According to r2SCAN+rVV10 with HSE06 band edges, K incorporated on the Ba sublattice in Ba1 Cu1 Se3 Y1 [Cmcm] (under the most favorable growth conditions for the defect) has a formation energy with Fermi level in mid gap of -0.38 eV.